Computed values

HSE06 predicts that a (110) thin film of Sc5NiAg4 (~9 Å thick, indexed on the ordered crystal's axes, outermost Ag replaced by Cd) has a vacuum work function of 3.9 eV.
r2SCAN gives the (20-1) monoclinic barium iridate surface (space group C2/m) (Ir (out of IrO2) termination above BaO) a vacuum work function of 3.3 eV.
r2SCAN predicts that the (110) Nb5Bi surface (space group Cmmm) (Bi termination above Nb) has a vacuum work function of 4.2 eV.
HSE06 gives the (001) Sc3GeTe2 surface (space group Fddd) (film thickness 6.0 Å) a vacuum work function of 3.7 eV.
r2SCAN predicts that the (101) surface of SrPdPt (space group Imma) (ending in Sr over Pd2Pt) has a vacuum work function of 2.1 eV.
r2SCAN gives the (114) surface of ZrCu2Al5 (space group I4/mmm) a vacuum work function of 4.5 eV.
r2SCAN predicts that the (0001) ordered LaNiGe0.5Si0.5 surface (space group P-6m2) (a half-occupied layer of La termination above NiGe) has a vacuum work function of 1.7 eV.
HLE17 predicts that the (110) MoPAs surface (space group C2/m) (film thickness 5.9 Å) has a vacuum work function of 5.7 eV.
vdW-DF-cx gives the (001) HfTaSi surface (space group I4/mmm) (film thickness 14.5 Å) a vacuum work function of 3.5 eV.
r2SCAN gives the (130) YZr4N6 surface (space group Cmcm) a vacuum work function of 2.1 eV.
r2SCAN gives the (10-1) Sr3AgSn3 surface (space group C2/m) a vacuum work function of 2.9 eV.
r2SCAN gives the (001) surface of Ag2AuSiS4 (space group I-42m) (ending in half a plane of Ag over 2 S) a vacuum work function of 5.4 eV.
r2SCAN predicts that the (10-11) surface of La3Ga5TaO14 (space group P321) (ending in Ga over 2 O) has a vacuum work function of 3.5 eV.
r2SCAN gives the (332) Ti2Ge surface (space group I4/mcm) a vacuum work function of 4.2 eV.
r2SCAN predicts that the (10-14) KTiTe2 surface (space group R-3m) has a vacuum work function of 3.7 eV.
HSE06 predicts that the (100) GdPt2Si2 surface (space group P4/nmm) (film thickness 4.2 Å) has a vacuum work function of 4.3 eV.
r2SCAN gives the (010) Na2CaTi3W3FeCo5As9 surface (space group Cm) (NSP calculation) a vacuum work function of 4.1 eV.
r²SCAN+rVV10 predicts that the (213) SrIr2In2 surface (space group I4/mmm) has a vacuum work function of 3.8 eV.
r2SCAN gives the (01-12) MgRhGa surface (space group P-3m1) a vacuum work function of 4.2 eV.
r2SCAN gives the (001) La2MnPt3Si4 surface (space group P-4m2) (Si termination above MnPt, Si and La) a vacuum work function of 4.8 eV.
r2SCAN gives the (11-20) surface of Ti4Co3Pd (space group R-3m) (8.5 Å film) (remark: doubtful) a vacuum work function of 4.0 eV.
r2SCAN predicts that the (131) Hf5NbN6 surface (space group C2/m) has a vacuum work function of 2.2 eV.
HSE06 gives the (001) ZrTiSn surface (space group P4/nmm) (film thickness 7.7 Å) a vacuum work function of 3.6 eV.
r2SCAN predicts that the (101) surface of Cu7Ag (space group P4/mmm) (ending in half a plane of Cu over Cu, Cu, Cu and Ag) has a vacuum work function of 4.4 eV.